r2SCAN+rVV10 run on HfC (100)/RbPrSe2 (10-14) (remark: this method failed a lab check: work of separation) finished: work of separation W_sep = 0.715 J/m^2
r2SCAN+rVV10 run on P4/nmm ZrS(001) on Fm-3m Pd(100) finished: work of separation W_sep = 2.25 J/m^2, minimum distance across the interface d_min = 2.25 Å, work function of ZrS minus that of Pd = -1.74 eV
r2SCAN+rVV10 run on R-3 CaSnO3(10-14) on Fd-3m Si(100), fit 2 finished: work of separation W_sep = 1.87 J/m^2, minimum distance across the interface d_min = 1.64 Å, interface dipole = -1.17 eV
r2SCAN+rVV10 run on AlP (111)B/Cu2MgSiSe4 (010), lattice match 2 finished: work of separation W_sep = 0.927 J/m^2, minimum distance across the interface d_min = 2.25 Å, interface dipole = -0.00279 eV
r2SCAN+rVV10 run on monoclinic HfZrO4 (001) [ferroelectric hafnia (100)]/YN (100) finished: work of separation W_sep = 1.71 J/m^2, minimum distance across the interface d_min = 2.23 Å, interface dipole = 2.47 eV
r2SCAN+rVV10 run on Fm-3m Cu(110) on I-42m Cu2CdGeTe4(110) (remark: this method failed a lab check: work of separation) finished: work of separation W_sep = 1.58 J/m^2
r2SCAN+rVV10 run on P63/mmc GaSe(0001) on P41212 SiO2(101) finished: work of separation W_sep = 0.47 J/m^2, minimum distance across the interface d_min = 2.50 Å, interface dipole = -2.61 eV
r2SCAN+rVV10 run on Ag (111)/CdP2 (100), lattice match 2 (remark: this method failed a lab check: work of separation) finished: work of separation W_sep = 1.13 J/m^2
r2SCAN+rVV10 run on SiO2 (001) [I-42d]/In2S3 (001) finished: work of separation W_sep = 0.782 J/m^2, minimum distance across the interface d_min = 2.02 Å, interface dipole = 1.85 eV
r2SCAN+rVV10 run on LaMg (100)/Sr3GaN3 (0001) (remark: this method failed a lab check: work of separation) finished: work of separation W_sep = 1.58 J/m^2
r2SCAN+rVV10 run on RbH (100)/K2Te (111) finished: work of separation W_sep = 0.21 J/m^2, minimum distance across the interface d_min = 2.81 Å, interface dipole = -0.37 eV
r2SCAN+rVV10 run on Pt (110)/SrTiO3 (110), lattice match 2 (remark: this method failed a lab check: work of separation) finished: work of separation W_sep = 1.67 J/m^2
r2SCAN+rVV10 run on Ti2AlN (0001)/LaPt2 (110) finished: work of separation W_sep = 3.91 J/m^2, minimum distance across the interface d_min = 2.40 Å, work function of Ti2AlN minus that of LaPt2 = 1.51 eV
r2SCAN+rVV10 run on Au (111) coating on YPO4 (100) (zircon type) (remark: this method failed a lab check: a work of adhesion's change between two substrates) finished: work of separation W_sep = 0.60 J/m^2, work of adhesion (capped at twice the metal surface energy) = 0.60 J/m^2, contact angle θ = 121 deg
r2SCAN+rVV10 run on P21/m ZrTe3(001) on Fm-3m LaTe(100) finished: work of separation W_sep = 1.13 J/m^2, minimum distance across the interface d_min = 3.16 Å, work function of ZrTe3 minus that of LaTe = 2.07 eV
r2SCAN+rVV10 run on TaC (100)/InSb (110) (remark: this method failed a lab check: work of separation) finished: work of separation W_sep = 0.74 J/m^2